Computed values

vdW-DF-C09 gives a 2D sheet of trigonal cobalt ditelluride (CoTe2) (P-3m1) (2L) a cleavage energy Ecl of 0.94 J m-2. PBE+D3(BJ) predicts that a sheet of skippenite (Bi2Se2Te) (R-3m) (2 layers) has a cleavage energy Ecl of 0.43 J m-2. MACE-MPA-0+D3(BJ) (machine-learned potential) predicts that a 2D sheet of rhombohedral GeCrTe3 (R-3) (2L) has a cleavage energy Ecl of 0.49 J m-2. MACE-MPA-0+D3(BJ) (machine-learned potential) predicts that a sheet of beta-GaSe (P63/mmc) (4 layers) has a cleavage energy Ecl of 0.34 J m-2. DFT (LDA) gives a 2D sheet of rhombohedral GeSb2S2Te2 (R3m) (2L) a cleavage energy Ecl of 0.37 J m-2. MACE-MPA-0+D3(BJ) (machine-learned potential) gives a 2D sheet of 1T-stannic selenide (P-3m1) (3L) a cleavage energy Ecl of 0.39 J m-2. PBE+D3(BJ) gives a 2D sheet of monoclinic BiSbTe3 (P2/m) (2L) a cleavage energy Ecl of 0.45 J m-2. r2SCAN+D3(BJ) predicts that a 2D sheet of monoclinic In4TeSeS2 (Pm) (1 monolayer) has a cleavage energy Ecl of 0.24 J m-2. DFT (LDA) predicts that a sheet of 2H-SnS2 (P-3m1) (4 layers) has a cleavage energy Ecl of 0.22 J m-2. PBE+D3(BJ) predicts that a 2D sheet of α-titanium(III) bromide (1 monolayer) has a cleavage energy Ecl of 0.26 J m-2. PBE+D3(BJ) gives a sheet of BiSb3Se2Te4 (Cm) (1 layer) a cleavage energy Ecl of 0.44 J m-2. PBE+D3(BJ) gives a 2D sheet of monoclinic Zn2GeP2Cl2 (C2) (1 monolayer) a cleavage energy Ecl of 0.39 J m-2. PBE+D3(BJ) predicts that a 2D sheet of monoclinic PdZrWS6 (Cm) (1 monolayer) has a cleavage energy Ecl of 0.56 J m-2. rVV10 gives a 2D sheet of trigonal ScGe2SbS5 (P3m1) (1 monolayer) a cleavage energy Ecl of 0.43 J m-2. DFT (LDA) gives a 2D sheet of 1T-tantalum disulphide (P-3m1) (1 monolayer) a cleavage energy Ecl of 0.31 J m-2. DFT (LDA) predicts that a 2D sheet of rhombohedral molybdenum(IV) sulfide (4L) has a cleavage energy Ecl of 0.21 J m-2. PBE+D3(BJ) predicts that a 2D sheet of rhombohedral WSSe (R3m) (4L) has a cleavage energy Ecl of 0.67 J m-2. DFT (LDA) predicts that a sheet of InBr3 (C2/m) (2 layers) (remark: doubtful: it includes the strain energy of another functional's geometry) has a cleavage energy Ecl of 0.21 J m-2. PET-OMat-S+D3(BJ) (machine-learned potential) predicts that a 2D sheet of monoclinic Ga4TeSe2S (P2/m) (2L) has a cleavage energy Ecl of 0.33 J m-2. MACE-MPA-0+D3(BJ) (machine-learned potential) gives a 2D sheet of monoclinic NbOBrI (C2) (2L) a cleavage energy Ecl of 0.26 J m-2. r2SCAN+rVV10 predicts that a 2D sheet of β-plumbous oxide (Pbcm) (2L) has a cleavage energy Ecl of 0.37 J m-2. PBE+D3(BJ) gives a 2D sheet of trigonal HfSSe (P3m1) (3L) a cleavage energy Ecl of 0.44 J m-2. PBE+D3(BJ) predicts that a sheet of TiTaS2Te2 (C2/m) (2 layers) has a cleavage energy Ecl of 0.56 J m-2. PET-MAD-S 1.6+D3(BJ) (machine-learned potential) predicts that a 2D sheet of rhombohedral InGaSSe (R3m) (2L) has a cleavage energy Ecl of 0.32 J m-2.